Calculated properties

tetragonal uranium disilicide (I41/amd, no. 141) | r2SCAN meta-GGA | unit cell volume: 224.5 Å³ | number of atoms in the cell: 12
monoclinic NaRbBi2Te4 (sodium rubidium bismuth telluride) (C2, no. 5) | DFT (PBEsol) | cell volume: 592.7 Å³ | number of formula units Z: 2
orthorhombic LiAg3Bi4Zr2O8Se4 (C222, no. 21) | r2SCAN meta-GGA | unit-cell volume: 721.1 Å³ | number of atoms in the cell: 44
cubic Ca4Te3S (Pm-3m, no. 221) | SCAN | unit cell volume: 241.8 Å³ | number of formula units Z: 1
monoclinic CuAs3O8 (C2/m, no. 12) | SevenNet-0 (machine-learned potential) | unit cell volume: 342.3 Å³ | number of atoms in the cell: 24
Ag3TaS4 (P-43m) | r2SCAN meta-GGA | cell volume: 188.6 Å³ | number of formula units Z: 1
rock-salt aluminum arsenide (Fm-3m, no. 225) | PET-OMAD-S (machine-learned potential) | cell volume (8 atoms): 144.1 Å³
HgOs3O9 (P-3m1) | r2SCAN meta-GGA | unit cell volume (Z = 1): 164.2 Å³
orthorhombic Pb2HfZrF12 (lead hafnium zirconium fluoride) (C222, no. 21) | r2SCAN meta-GGA | conventional cell volume: 446.4 Å³ | number of atoms in the cell: 32
Rh2CoPtAl4 (P4/mmm) | MACE-MPA-0 (machine-learned potential) | conventional cell volume: 106.7 Å³ | number of formula units Z: 1
MoNi2Cu (I4/mmm) | DFT (PBEsol) | volume of the unit cell (8 atoms): 94.11 Å³ | volume per atom: 11.76 Å³
Co2NiSi6 (P-3m1) | DFT (PBE) | unit cell volume: 117.1 Å³ | number of atoms in the cell: 9
trigonal LiLuO2 (lithium lutetium oxide) (P3m1, no. 156) | r2SCAN meta-GGA | volume of the unit cell: 49.60 Å³ | number of formula units Z: 1
Rh (Fm-3m) | r2SCAN meta-GGA | volume of the conventional unit cell: 54.88 Å³ | number of atoms in the cell: 4
KBrF (I4/mmm) | HSE06 hybrid DFT | conventional cell volume: 296.3 Å³ | number of atoms in the cell: 12
delta-TaN (Fm-3m) | LAK | unit cell volume (Z = 4): 87.44 Å³
K2Ca(SeO3)2 (R-3m) | r2SCAN+rVV10 | unit cell volume (hexagonal axes): 535.6 Å³ | number of atoms in the cell: 33
rhombohedral InAlN2 (indium aluminum nitride) (R3m, no. 160) | DFT (PBEsol) | cell volume V (hexagonal axes): 154.7 Å³ | number of formula units Z: 3 | volume per atom: 12.89 Å³
tetragonal CaUB4C4 (P4/mnc, no. 128) | r2SCAN meta-GGA | volume of the unit cell: 212.0 Å³ | number of atoms in the cell: 20
rhombohedral ordered Mg0.4Cd0.6Te (R3m, no. 160) | PET-MAD-S 1.6 (machine-learned potential) | cell volume (hexagonal axes): 1037 Å³ | number of atoms in the cell: 30
monoclinic sodium nickel oxide (P2/c, no. 13) | r2SCAN+U | conventional cell volume: 157.1 Å³ | number of formula units Z: 4
tetragonal intermetallic CaCdIn2 (P4/mmm, no. 123) | r2SCAN meta-GGA | conventional cell volume: 100.4 Å³ | number of formula units Z: 1
tetragonal CaSe2 (calcium selenide) (I4/mcm, no. 140) | HSE06 hybrid DFT | unit cell volume (12 atoms): 294.9 Å³
orthorhombic intermetallic Ti2Ta3NbMo10 (Pmmm, no. 47) | MACE-MPA-0 (machine-learned potential) | unit-cell volume: 262.1 Å³ | number of atoms in the cell: 16
monoclinic AgGaP2Se4S2 (C2, no. 5) | r2SCAN+D3(BJ) | cell volume (20 atoms): 452.0 Å³
zinc-blende mercury telluride | DFT (PBEsol) | cell volume (8 atoms): 275.9 Å³
tetragonal intermetallic Sc2Mo (P4/nmm, no. 129) | r2SCAN meta-GGA | unit cell volume: 128.2 Å³ | number of formula units Z: 2
rhombohedral ordered Si2.5Ge0.5C2 (R3m, no. 160) | rev-vdW-DF2 | unit cell volume (hexagonal axes): 377.7 Å³ | number of atoms in the cell: 30
orthorhombic CsRb3Mn2Sb4 (cesium rubidium manganese antimonide) (Amm2, no. 38) | DFT (PBEsol) | unit-cell volume (20 atoms): 713.1 Å³
monoclinic Na2MgSc4Si8O24 (C2/m, no. 12) | r2SCAN meta-GGA | cell volume: 943.0 Å³ | number of atoms in the cell: 78
GaB3As4 (P-43m) | r2SCAN meta-GGA | cell volume V: 127.1 Å³ | number of formula units Z: 1 | volume per atom: 15.89 Å³
orthorhombic La3Zn2Ge2 (lanthanum zinc germanide) (Immm, no. 71) | r2SCAN meta-GGA | volume of the unit cell: 357.1 Å³ | number of atoms in the cell: 14 | volume per atom: 25.51 Å³